Simulation summary

We ran r2SCAN on La2Si3O9 in #12 and found that its conduction-band Fröhlich electron–phonon coupling constant is 11.0, its Fröhlich coupling constant α for holes is 10.2 and its average energy of the polar longitudinal-optic modes is 51 meV.